Ag1 Pd2 Y1 (#123); HSEsol; volume of the unit cell (Z = 1): 71.54 Å³
Cl3 Ge1 H4 N1 (#146); r²SCAN+D3(BJ); conventional cell volume (hexagonal axes, 27 atoms): 471.3 Å³; volume per atom: 17.46 Å³
Ca1 Cd1 O4 Sn1 Zn1 (#6); r2SCAN; cell volume V: 130.9 Å³; number of atoms in the cell: 8
Co3 Fe2 Mn1 (#123); r2SCAN; unit-cell volume (6 atoms): 69.06 Å³